Mg3Si2O5(OH)4 (P31m), holes by r²SCAN + spin-orbit coupling -> highest power factor over relaxation time (300 K) 17 ×10¹⁰ W/(m K² s), highest power factor over relaxation time (600 K) 30 ×10¹⁰ W/(m K² s), highest power factor over relaxation time (900 K) 37 ×10¹⁰ W/(m K² s)
orthorhombic SrLu2O4 (strontium lutetium oxide) (Pnma) by r²SCAN -> mean phonon frequency (Sr) 147 cm-1, mean phonon frequency (Lu) 139 cm-1, mean phonon frequency (O) 391 cm-1
hexagonal Hg (mercury) (P6/mmm) by r²SCAN -> permittivity at 633 nm (ε1) 9.5, permittivity at 633 nm (ε2) 25
Sr2LaPd4Ge4 (Immm) by r²SCAN -> reflectance (450 nm) 38 %, reflectance (550 nm) 53 %, reflectance (633 nm) 54 %, reflectance (650 nm) 54 %